Calculated properties

When MoAs2 (space group P63/mmc) is calculated with HSE12s, the unit cell volume is 111.1 Å³ and the number of atoms in the cell is 6.
We ran r2SCAN meta-GGA on MoNbB4 (space group No. 71) and found that its unit cell volume (12 atoms) is 107.6 Å³.
We ran HSE06 hybrid DFT on Ni2V3Nb (space group No. 42) and found that its cell volume (24 atoms) is 316.9 Å³.
We ran MACE-MPA-0 (machine-learned potential) on RbCsH2 (space group No. 160) and found that its unit cell volume (hexagonal axes) is 348.5 Å³, its number of formula units Z is 3 and its volume per atom is 29.04 Å³.
We ran r2SCAN meta-GGA on AlTlPd6 (space group No. 123) and found that its unit cell volume (8 atoms) is 124.3 Å³.
When ordered Mg0.5Zn0.5O (space group No. 156) is calculated with RPBE, the unit cell volume is 50.62 Å³ and the number of atoms in the cell is 4.
We ran MS2 on lithium perchlorate (LiClO4) (space group No. 62) and found that its unit cell volume (Z = 4) is 285.8 Å³.
We ran PBE+D3(BJ) on ordered MoS0.75Se0.5Te0.75 (space group No. 8) and found that its conventional cell volume is 492.3 Å³, its number of atoms in the cell is 24 and its volume per atom is 20.51 Å³.
When PbY3C (space group No. 221) is calculated with DFT (PBE), the cell volume is 118.9 Å³, the number of atoms in the cell is 5 and the volume per atom is 23.77 Å³.
We ran r2SCAN meta-GGA on Al9Au4Y11 (space group No. 65) and found that its cell volume (Z = 2) is 1110 Å³ and its volume per atom is 23.13 Å³.
We ran r2SCAN+rVV10 on Zn2Ag3Ba (space group No. 191) and found that its cell volume is 125.7 Å³, its number of formula units Z is 1 and its volume per atom is 20.95 Å³.
We ran vdW-DF-cx on Rh6WTa (space group No. 123) and found that its cell volume V (Z = 1) is 112.9 Å³.
When Cu18MnIn9Ga7HfO36 (space group P3m1) is calculated with r2SCAN meta-GGA, the unit cell volume is 901.4 Å³ and the number of formula units Z is 1.
We ran DFT (PBE) on FePS3 (space group C2/m) and found that its unit-cell volume (Z = 4) is 449.8 Å³.
When BSiAsN4 (space group R3) is calculated with MS0, the volume of the conventional unit cell (hexagonal axes, Z = 3) is 271.9 Å³.
When AgPt (space group No. 194) is calculated with BLYP, the conventional cell volume (4 atoms) is 70.64 Å³.